HfO2 (space group P42/nmc) / SevenNet-0 (machine-learned potential) / conventional cell volume 67.67 Å³ / number of atoms in the cell 6
HfZr3Sn4O12 (space group P1) / r2SCAN / unit-cell volume 284.8 Å³ / number of formula units Z 1
Pb2Sn2SeSTe2 (space group Pm) / SOGGA11 / volume of the unit cell 228.7 Å³ / number of formula units Z 1
NbO₂ (niobium(IV) oxide) (space group I4₁/a, #88) / PBEsol / unit cell volume (48 atoms) 552.0 Å³
Ba₃MnPu₂O₉ (space group P321, #150) / r2SCAN+U / unit cell volume (15 atoms) 232.9 Å³
SbSeO (space group I4/mmm, #139) / SevenNet-0 (machine-learned potential) / cell volume (Z = 4) 234.9 Å³
Co₅Ga₄Te₂ (space group R3̄m, #166) / r2SCAN / unit cell volume (hexagonal axes, 33 atoms) 510.2 Å³
CsCl-type LaIn (space group Pm-3m) / PBE / unit-cell volume (2 atoms) 62.26 Å³
CaMg5As4 (space group P-3m1) / PET-MAD-S 1.6 (machine-learned potential) / cell volume 222.2 Å³ / number of atoms in the cell 10 / volume per atom 22.22 Å³
Ba₃Sb₂ (tribarium diantimonide) (space group P3̄m1, #164) / rev-vdW-DF2 / unit cell volume (5 atoms) 227.3 Å³
HfSe₂ (hafnium(IV) selenide) (space group C2/m, #12) / HSE06+D3(BJ) / volume of the unit cell (12 atoms) 288.2 Å³ / volume per atom 24.02 Å³
Ta₂GaGe (space group R3m, #160) / PBEsol / unit-cell volume (hexagonal axes) 198.3 Å³ / number of formula units Z 3